With DFT (r2SCAN), we obtain for ZrMo2O8 in P-3m1 an electron density-of-states effective mass of 1.9 m_0, a CB effective density of states at room temperature of 6.5e+19 cm⁻³, an energy difference between the first and second conduction bands of 0.00 eV, an effective mass of holes of 5.8 m_0, a valence-band density-of-states effective mass of 15 m_0 and an effective DOS Nv (T = 300 K) of 1.5e+21 cm⁻³.
With r²SCAN+rVV10, we obtain for Na2Y3AgSe6 in C2/m an electron density-of-states effective mass of 1.5 m_0, a CB effective density of states at room temperature of 4.7e+19 cm⁻³, an energy difference between the first and second conduction bands of 0.36 eV, an effective mass of holes of 0.73 m_0, a valence-band density-of-states effective mass of 1.7 m_0 and an effective DOS Nv (T = 300 K) of 5.5e+19 cm⁻³.
Calculations on Li3Eu2NbN4 in C2/c with DFT (r2SCAN) yield an electron density-of-states effective mass of 0.93 m_0, a CB effective density of states at room temperature of 2.2e+19 cm⁻³, an energy difference from the first conduction band to the next with the same spin of 0.00 eV, a spin splitting between the conduction band edges of 0.32 eV, an effective mass of holes of 26 m_0 and a valence-band density-of-states effective mass of 18 m_0.